First-principles data

r²SCAN gives tetragonal BiLaO4 (I41/a) an electron effective mass for density of states calculations of 0.50 mₑ, a N_c at 300 K of 8.8e+18 cm^-3, an energy offset of the second conduction band from the first of 1.21 eV, a hole effective mass m_p* of 4.3 mₑ, a valence-band density-of-states effective mass of 11 mₑ and an effective density of states for holes at T = 300 K of 9.1e+20 cm^-3.

r²SCAN predicts that the (20-21) surface of Co3Ni (P63/mmc) has a surface energy of 2.6 J/m2.

HSE gives tetragonal RuRh2O6 (P42/mnm) a size of the largest magnetic moment inside any ruthenium atomic sphere of 0.92 Bohr magnetons and a size of the largest magnetic moment inside any rhodium atomic sphere of 0.41 Bohr magnetons.

GGA-PBEsol predicts that tetragonal InFeO4 (I41md) has an average volume per atom of 11 A^3/atom.

r²SCAN gives rhombohedral Hf4SrS8 (R-3m) a bare conduction-electron plasma energy E_p of 2.97 eV, a minimum principal-axis bare plasma energy ħω_p,min of 0.93 eV, an energy of the lowest plasmon mode of 1.50 eV, an above-plasmon transparency window width of 1.13 eV, an opaque-surface solar absorptance α_sol of 66 % and a fraction of daylight transmitted by a 10-nm-thick film of 90 %.

r2SCAN+rVV10 with HSE06 band edges gives a film of TlSbTe2(10-14) on GaP(110) a hole barrier from TlSbTe2 into GaP of 0.645 eV and an electron barrier from GaP into TlSbTe2 of -1.46 eV.

r²SCAN predicts that cubic Pd6Bi4O19 (I23) has a V_zz(Bi) of 4.73 ×10²¹ V/m², an EFG asymmetry parameter η at the Bi site of 0.00, a magnitude of the Bi quadrupole coupling constant of 48.3 MHz and a highest nuclear quadrupole resonance frequency of bismuth of 8.04 MHz.

DD-r2SCANH predicts that orthorhombic SrO2 (Immm) (uniaxially strained by +1% along [100]) has a calculated E_g of 6.0 eV.